According to r2SCAN+rVV10 shifted to the HSE06 gap, C$_{6}$H$_{6}$NNaO$_{3}$S in P2$_{1}$/c has a refractive index in the long-wavelength limit of 1.72, an optical permittivity ε$_{opt}$ of 2.94, a n(589 nm) of 1.76, a Δn(λ → ∞) of 0.140, a birefringence at 589 nm of 0.160 and an Abbe no. of 23.
At the r2SCAN+rVV10 shifted to the HSE06 gap level, C$_{16}$H$_{20}$BrN in P2$_{1}$ shows a refractive index in the long-wavelength limit of 1.74, an optical permittivity ε$_{opt}$ of 3.02, a n(589 nm) of 1.78, a Δn(λ → ∞) of 0.274, a birefringence at 589 nm of 0.321 and an Abbe no. of 25.
According to r2SCAN shifted to the HSE06 gap, PdCuLi$_{2}$Cl$_{6}$ in P1 has a refractive index in the long-wavelength limit of 2.10, an optical permittivity ε$_{opt}$ of 4.39, a n(589 nm) of 2.66, a Δn(λ → ∞) of 0.288, a birefringence at 589 nm of 0.975 and a photon energy at which the direct absorption coefficient reaches 1 μm⁻¹ of 2.10 eV.
At the r2SCAN+rVV10 shifted to the HSE06 gap level, AuKCsP in P2$_{1}$/m shows a refractive index in the long-wavelength limit of 2.60, an optical permittivity ε$_{opt}$ of 6.74, a n(589 nm) of 3.16, a Δn(λ → ∞) of 0.496, a birefringence at 589 nm of 1.128 and a photon energy at which the direct absorption coefficient reaches 1 μm⁻¹ of 1.68 eV.